{"compound": "Sc4InN2S", "space_group": "P-6m2", "method": "r2SCAN", "Sc 3d partial density of states at the Fermi level per eV per Sc atom": 0.76, "In 5s partial density of states at the Fermi level per eV per In atom": 0.037, "In 5p partial density of states at the Fermi level per eV per In atom": 0.30, "N 2p partial density of states at the Fermi level per eV per N atom": 0.035, "S 3p partial density of states at the Fermi level per eV per S atom": 0.050}
{"compound": "monoclinic Sr(BF4)2 (strontium tetrafluoroborate)", "space_group": "C2/m", "method": "r2SCAN", "average electron effective mass [m₀]": 0.66}
{"compound": "CaCu2Si", "space_group": "P63/mmc", "method": "PBEsol", "lowest optical phonon frequency at Γ (imaginary shown as negative) [cm-1]": 60.99, "basal-plane ρe-ph at room temperature [μΩ-cm]": 9.134, "ρc (phonon-limited, 300 K) [μΩ-cm]": 33.10, "λe-ph": 0.362, "electron mean free path (EMFP) at room temperature [nm]": 11.12}
{"compound": "monoclinic BaClN3", "space_group": "P2_1/m", "method": "r2SCAN", "mean Ba on-site force constant [N/m]": 77, "mean N on-site force constant [N/m]": 691, "mean Cl on-site force constant [N/m]": 50}
{"compound": "orthorhombic AgSe", "space_group": "Cmcm", "method": "r²SCAN+rVV10", "density of states at the Fermi level [per eV per atom]": 0.34}
{"compound": "monoclinic BaO9Sn3Sr2", "space_group": "C2", "method": "r²SCAN+rVV10", "net magnetic moment μ [μ_B/atom]": 0.00}
{"compound": "orthorhombic F4LaRb", "space_group": "Pnma", "method": "HSE06", "computed VBM–CBM gap [eV]": 9.12}
{"compound": "rhombohedral Fe7Nb2Ta4", "space_group": "R-3m", "method": "r2SCAN", "avg. Bader vol. (Ta) [Å³]": 16.1, "avg. Bader vol. (Nb) [Å³]": 15.0, "avg. Bader vol. (Fe) [Å³]": 13.2}
{"compound": "rhombohedral NiO12Ra2Te3", "space_group": "R-3m", "method": "r²SCAN+U", "atomic volume [Å3/atom]": 14.5}
{"compound": "monoclinic aluminum niobate", "space_group": "C2/m", "method": "G0W0 with spin-orbit coupling", "computed VBM–CBM gap [eV]": 6.06}
{"compound": "Gd3Si5/InP (110)", "method": "r²SCAN with HSE06 band edges", "remark": "this method failed a lab check: a barrier's change between two contacts on one III–V crystal; this method failed a lab check: a barrier's change between two nitrides or other such compounds on Si or Ge; 4f levels left out", "n-type barrier height [eV]": -0.09, "p-type barrier height [eV]": 1.42}
{"compound": "monoclinic C12H9CoO4", "space_group": "C2/c", "method": "r²SCAN+rVV10 shifted to the HSE06 gap", "refractive index in the long-wavelength limit": 1.83, "high-frequency dielectric constant": 3.36, "refractive index at 589 nm": 1.88, "birefringence Δn at long wavelengths": 0.123, "birefringence Δn at 589 nm": 0.155, "Abbe number Vd": 25}
{"compound": "monoclinic P5Sb", "space_group": "Cm", "method": "EV93", "N(E) within ~0.4 eV of EF [states/eV per atom]": 0.143}
{"compound": "tetragonal AlInN2", "space_group": "I-42d", "system": "holes", "method": "HSE06 + SOC", "S (300 K, doping 1e+18 cm⁻³) [μV K⁻¹]": 589, "S (300 K, doping 1e+19 cm⁻³) [μV K⁻¹]": 396, "S (300 K, doping 1e+20 cm⁻³) [μV K⁻¹]": 232, "S (300 K, doping 1e+21 cm⁻³) [μV K⁻¹]": 117}
{"compound": "monoclinic P2Se6TlY", "space_group": "P2_1", "method": "r²SCAN+rVV10", "formation energy relative to the convex hull [meV atom⁻¹]": 0.0, "cohesive energy of the solid [eV per atom]": 3.76, "ρ [g cm⁻³]": 5.31, "ΔHf (incl. SOC) [eV per atom]": -0.746}
{"compound": "monoclinic Ag2Ga2STe3", "space_group": "C2", "method": "r²SCAN+rVV10", "mean vibrational wavenumber of the Ag sublattice [cm-1]": 76, "mean vibrational wavenumber of the Ga sublattice [cm-1]": 165, "mean vibrational wavenumber of the Te sublattice [cm-1]": 114, "mean vibrational wavenumber of the S sublattice [cm-1]": 252}